Simulation summary

triclinic UV3O10 (P-1, #2) was studied in r2SCAN+U, where its net magnetic moment μ equals 0.00 μB/atom.
rhombohedral Ir4P4Te3S (R3, #146) was studied in r2SCAN0, where its mixing energy relative to IrPTe and IrPS in the P213 structure equals 68.24 meV/atom.
Tb_{Zn} in hexagonal RbZnBe3F9 (P-6c2, #188) was studied in r2SCAN with HSE06 band edges (remark: 4f levels left out), where its donor level (+/0) above E_v equals 6.58 eV and its donor level (+/0) below E_c equals 2.22 eV.
triclinic Cs4Fe2S5 (P-1, #2) was studied in r2SCAN+rVV10, where its bulk modulus K equals 21 GPa.